According to WC, the (11-20) surface of Ga2NAs (R3m) (5.4 Å film) has a surface electron affinity (EA) of 4.55 eV.
At the SevenNet-l3i5 (machine-learned potential) level, LaPd2Ag3 (P6/mmm) shows a B_0 of 95 GPa.